r²SCAN run on Mg7Si2O8(OH)6 phase A, T = 300 K finished: phononic part of the thermal conductivity = 4.6 W/mK, κ_lat without phonon-isotope scattering = 4.7 W/mK, polycrystalline lattice thermal conductivity (100 nm grain size) = 3.6 W/mK, lattice thermal diffusivity = 1.6 mm²/s, constant-volume heat capacity = 2.87 MJ/(m³ K), anharmonic linewidth/frequency (heat-capacity-weighted, %) = 2.1
HISS run on Nb2Ti3Ir in #166 finished: density of states within about 0.2 eV of the Fermi energy = 0.582 states/eV per atom
r²SCAN run on La2Ni4AlSn3 in #115 finished: (ρλ)_max (worst transport axis) = 27.0 ×10⁻¹⁶ Ω m²
r²SCAN run on TiNb2Si2 in #127 finished: energy width ΔE of the hyperbolic window = 0.00 eV, average interband contribution to Im(ε) in the 800–2500 nm range = 42
r²SCAN run on Pt2PdIn in #123 finished: volume-normalised absorption cross-section of a small spherical particle in water over 400–700 nm = 14 μm²/μm³, volume-normalised absorption cross-section of a small spherical particle in water over 700–1350 nm = 4.0 μm²/μm³
r²SCAN run on GaSCl in #198, temperature: 300 finished: LTC in the direction of easiest heat flow at room temperature from the phonon Boltzmann equation at the r2SCAN level = 0.43 W/mK, mean κ_lat at room temperature with no phonon–isotope scattering (r2SCAN phonon BTE) = 0.43 W/mK, four-phonon contribution to the total scattering rate of heat-carrying phonons at room temperature (BTE, r2SCAN) = 17.0 %, mean free path above which phonons carry half of the heat at room temperature (Boltzmann transport, r²SCAN) = 17.0 nm, lattice thermal conductivity along the a axis at room temperature from the Boltzmann transport equation with r2SCAN = 0.43 W/mK, κph(300 K) parallel to b from the Peierls–Boltzmann equation at the r²SCAN level = 0.43 W/mK
PBEsol run on BaCa8As6 in #148 finished: ε(0) = 16.4
r²SCAN run on RbCr3S5 in C2/m, at 300 K finished: phonon thermal conductivity along the a axis = 2.9 W/mK, lattice thermal conductivity κl in the b direction = 11 W/mK, LTC along the c-axis = 4.6 W/mK